DFT results

compound  space group  case  theory  surface ionization potential [eV]
CuCr2O4  I41/amd  (101) surface, ending in Cr over Cu, from the bulk band edges  DFT (r2SCAN)  2.6
spinel MgRh2O4  Fd-3m  (111) surface, ending in half a plane of Rh over Mg, from the bulk band edges  hybrid DFT (HSE06)  4.4